DFT results

We ran HSE06 on LaAgSe2 (Cc) and found that its calculated band gap is 2.01 eV.
When orthorhombic PdTi martensite is calculated with PBEsol, the lowest optical phonon at the zone centre (negative if imaginary) is 78.42 cm⁻¹.
When AgPdHf2 (P4/mmm, tetragonal) is calculated with r2SCAN, the volume is 18.7 Å³/atom.
We ran r2SCAN and HSE06 on tetragonal potassium copper fluoride (I4/mcm, tetragonal) and found that its electronic permittivity is 2.34, its ionic permittivity is 4.29, its refractive index is 1.53, its birefringence is 0.023, its reflectance below the gap is 0.044 and its electronic polarisability is 4.90 Å³ per formula unit.
When AuCa7Sr8O16 (P-1, triclinic) is calculated with r2SCAN0, the calculated band gap is 2.93 eV.
When rocksalt tantalum carbide is calculated with isotropic Eliashberg theory in r2SCAN, the superconducting temperature by isotropic Eliashberg theory in r2SCAN is 11.4 K. Experimentally, TaC (Fm-3m) has a superconducting temperature of 10.35 K (B1 (NaCl type), about 0% nonmetal vacancies).
We ran r2SCAN on Co3Fe (P2/m, monoclinic) and found that its elastic constant (C11) is 349 GPa, its elastic constant (C12) is 141 GPa, its elastic constant (C13) is 118 GPa, its elastic constant (C22) is 377 GPa, its elastic constant (C23) is 87.5 GPa and its elastic constant (C33) is 400 GPa.
We ran LDA on HfRh4Zn2Si (P4/mmm) and found that its volume is 13.5 Å³/atom.
When Al7Ag2Sc3 (R-3m, rhombohedral) is calculated with r2SCAN, the volume is 17.8 Å³/atom.
When Rh2Ba6P (C2/m, monoclinic) is calculated with r2SCAN+rVV10, the magnetisation is 0.014 T.
When Rh2Ba3O7 (I4/mmm, tetragonal) is calculated with r2SCAN, the permittivity at 633 nm (ε1) is 4.8 and the permittivity at 633 nm (ε2) is 4.5.
When AlAu2Ca2 (C2/m, monoclinic) is calculated with r2SCAN, the mean Bader basin volume (Ca) is 14.9 Å³, the mean Bader basin volume (Au) is 37.6 Å³ and the mean Bader basin volume (Al) is 12.1 Å³.
When ScHf2Ni9 (P4/mmm) is calculated with r2SCAN, the volume is 12.5 Å³/atom.
When Rb2TeBr4I2 (C2/m, monoclinic) is calculated with PBEsol (remark: without LO-TO splitting), the top optical phonon is 189 cm-1.
We ran r2SCAN on the (100) surface of Sc4SiSe3 (I4/mmm) (ending in Sc4SiSe3 over Sc4SiSe3) and found that its work function is 3.26 eV.
We ran r2SCAN+U+rVV10 on MoCuTeO6 (P2_12_12, orthorhombic) and found that its energy of formation is -1.40 eV/atom.
When dimagnesium carbide (Fm-3m, cubic) (+2.25% biaxial strain in the (110) plane, other dimensions held) is calculated with r2SCAN+D4, the lowest optical phonon at the zone centre (negative if imaginary) is 354.5 cm⁻¹, the mean electronic relative permittivity is 8.059 and the long-wavelength refractive index (mean over directions) is 2.839.
When RuFeBa4O8 (Cmmm, orthorhombic) (at 600 K) is calculated with r2SCAN+U, the lattice thermal conductivity is 2.6 W/(m K), the isotopically pure lattice thermal conductivity is 2.6 W/(m K), the lattice thermal conductivity in 100 nm grains is 2.0 W/(m K), the lattice thermal diffusivity is 1.0 mm²/s, the isochoric heat capacity is 2.56 MJ/(m³ K) and the heat capacity weighted anharmonic linewidth percent of frequency is 5.3.
When CoPd3Si8 (Cmmm) is calculated with PET-OMat-S (machine-learned potential), the volume is 15.3 Å³/atom.
When chi-Co3W is calculated with r2SCAN, the vibrational free energy (50 K) is 39 meV/atom, the vibrational free energy (100 K) is 37 meV/atom, the vibrational free energy (200 K) is 23 meV/atom, the vibrational free energy (298 K) is 0.0 meV/atom, the vibrational free energy (600 K) is -115 meV/atom and the vibrational free energy (1000 K) is -325 meV/atom.
We ran r2SCAN+rVV10 shifted to the HSE06 gap on ordered Ba0.75Ca0.25S (Cmmm, orthorhombic) and found that its onset of direct absorption at 1 per μm is 3.16 eV, its calculated onset above band gap is 0.13 eV, its onset of direct absorption at 10 per μm is 3.66 eV, its direct absorption at 589 nm is 0.00 per μm and its efficiency of an ideal solar cell 0.5 μm thick by direct absorption is 3.1 %.
We ran PBEsol+DMFT at 600 K with a fixed double counting, paramagnetic on CuTi5Sb2 (I4/mcm, tetragonal) and found that its paramagnet's gap by DMFT is 0.0 eV, its mass enhancement by DMFT is 1.30, its electronic heat capacity coefficient γ by DMFT, per formula unit is 26.4 mJ/(mol K²), its largest instantaneous local moment along one axis by DMFT is 1.71 μB and its paramagnet's largest lasting local moment along one axis by DMFT is 0.30 μB.
When Ba2Cs2AsSb (P4mm, tetragonal) is calculated with SevenNet-0 (machine-learned potential) (remark: doubtful: it relaxed to a cell whose proportions differ from the given one's by over 8%), the lowest optical phonon at the zone centre (negative if imaginary) is 31.20 cm⁻¹.
We ran r2SCAN on NiAsSe (P21/c) and found that its mean Bader basin volume (Ni) is 11.5 Å³, its mean Bader basin volume (As) is 18.8 Å³ and its mean Bader basin volume (Se) is 21.2 Å³.